Simulation summary

We ran r2SCAN+U+rVV10 on Ni(NO3)2 (space group C2/c, No. 15) and found that its cell volume V is 931.7 Å³ and its number of atoms in the cell is 72.
When K2PdBr4 (space group P4/mmm, No. 123) is calculated with r2SCAN+rVV10, the cell volume V is 227.8 Å³ and the number of formula units Z is 1.
When Hg4BeTe5 (space group I-4, No. 82) is calculated with r2SCAN+rVV10, the cell volume V (Z = 2) is 633.8 Å³ and the volume per atom is 31.69 Å³.
When Tm5AsS4 (space group Immm, No. 71) is calculated with r2SCAN, the cell volume V (Z = 2) is 410.0 Å³.